Calculated properties

Y₂Fe₂C [R-3m, rhombohedral] (double counting: fixed, bands: r2scan, kelvin: 600) was studied in r2SCAN+DMFT at 600 K with a fixed double counting, where its magnetic ions' share of the states at the poorer edge of the gap by DMFT, taken as 0 if there is no gap or a wide band sets it equals 0.00 %.
Within DFT-r2SCAN, EuZn₇Ni₈(CN)₃₂ [I222, orthorhombic] (remark: the magnetic order is undecided) is found to have a largest atomic moment of 6.60 μB, a magnetisation of 0.06 T and a lead of parallel spins over the best other order of 0.0 meV per magnetic atom.
Tl₄SrU₃O₁₂ [Im-3m, cubic] was studied in r2SCAN shifted to the HSE06 gap, where its onset of direct absorption at 10 per μm equals 4.02 eV, its direct absorption at 589 nm equals 0.00 per μm and its efficiency of an ideal solar cell 0.5 μm thick by direct absorption equals 0.9 %.
A (10-10) slab of ZnTe (zinc telluride) [P6₄22, hexagonal] (terminated by half a layer of Zn₂Te₂ over ZnTe) was studied in r2SCAN+rVV10, where its outer atoms move out from slab middle (Te) equals 0.12 Å and its outer atoms move out from slab middle (Zn) equals -0.73 Å.
Within DFT-r2SCAN, a (110) slab of KNdW₂O₈ (potassium neodymium double tungstate) [C2/m, monoclinic] (terminated by O over O and KNdO₂) is found to have an outer atoms move out from slab middle (O) of -0.04 Å.
YPt₄Sn₁₂ [Im-3, cubic] was studied in DFT-r2SCAN, where its calculated band gap equals 0.00 eV.
B₃PAsSb [P3m1, trigonal] was studied in HISS, where its calculated smallest direct gap equals 2.586 eV.
Within DFT-PBEsol, TiSi3O8 [Cmmm] (remark: without LO-TO splitting) is found to have a top optical phonon of 896 cm-1.
Within r2SCAN + spin-orbit coupling, VFe5Ni6 [C2/m] is found to have a spin magnetisation of 1.36 T.
CrGeSe₃ [R-3, rhombohedral] (temp. 600 K) was studied in r2SCAN+rVV10, where its lattice thermal conductivity within one 100 nm grain (a) equals 5.4 W/(m K), its lattice thermal conductivity within one 100 nm grain (b) equals 5.4 W/(m K) and its lattice thermal conductivity within one 100 nm grain (c) equals 0.57 W/(m K).
Within DFT-r2SCAN, MgCu₂Zn₄ [I4/mmm, tetragonal] is found to have an electrons per atom (filled shells, Cu 3d) of 9.8, a band centre from the Fermi level (filled shells, Cu 3d) of -3.35 eV, an electrons per atom (filled shells, Zn 3d) of 10 and a band centre from the Fermi level (filled shells, Zn 3d) of -7.76 eV.
CaLaNS [R3m, rhombohedral] was studied in DFT-r2SCAN, where its energy above hull equals 65 meV/atom, its cohesive energy equals 5.37 eV/atom and its density equals 4.50 g/cm³.
Mg5STe4 [I-4m2] was studied in DFT-PBEsol, where its mean electron mass equals 0.20 m_e.
Within r2SCAN+D3(BJ), BiNbO₄ (bismuth orthoniobate) [Pbcn, orthorhombic] (fixed BiVO₄ cell) is found to have a lowest optical phonon at the zone centre (negative if imaginary) of -64.27 cm⁻¹, a mean electronic relative permittivity of 5.915 and a long-wavelength refractive index (mean over directions) of 2.432.
HfCo₂In [Fm-3m, cubic] was studied in DFT-r2SCAN, where its lowest optical phonon at the zone centre (negative if imaginary) equals 167.6 cm⁻¹.
Within DFT-r2SCAN, Sr₂CaNbO₆ [P2₁/c, monoclinic] is found to have a bulk modulus of 115 GPa.